First-principles data

Ge1 Mg2 O4 [Fd-3m], Cu-for-Ge substitution, x_Cu = 25% | HSE | lattice parameter a: 8.267 angstrom | ⟨d⟩ from the doped site to its 4 NNs: 1.835 angstrom | volume change per atom: 0.724 %
Ba2 S3 Sr1 [P-3m1] | HSE | lattice parameter a: 4.441 angstrom | c: 10.90 angstrom | ρ_calc: 4.089 g/cm³ | nearest-neighbor distance averaged over all atoms: 3.125 angstrom | smallest interatomic separation: 3.071 angstrom